Ir7 Mg1 (Fm-3m) | r2SCAN | hyperbolic bandwidth: 0.00 eV | chroma in the L*a*b* color space: 0.0 | CIE 1976 lightness (L*): 89 | a* value: 0.00 | b* (yellowness/blueness): 0.0 | lowest plasma energy E_p over electric-field directions: 7.49 eV
Au3 In4 Sr2 (P-62m) | r2SCAN | hyperbolic bandwidth: 0.00 eV | chroma in the L*a*b* color space: 3 | CIE 1976 lightness (L*): 81 | a* value: -1 | b* (yellowness/blueness): -2 | lowest plasma energy E_p over electric-field directions: 2.04 eV